DFT results

formula & symmetry & method & result \\
\hline
orthorhombic intermetallic MoRu3 & #59 & r²SCAN & L* value 84; a* value 0.00; b* -2; metric chroma C*_ab 2 \\
cubic Ag3Sn2Ge3P6 & #217 & HSE06 & calculated direct gap E_g^dir 0.53 eV \\